Compound, Symmetry, System, Method, me* [mₑ]
Mg2Zn3S2Se3, Imm2, "(010) biaxial strain, ε = +2%", vdW-DF2, 0.16
BaAgNbSe4, P21/m, -, r²SCAN+rVV10, 2.70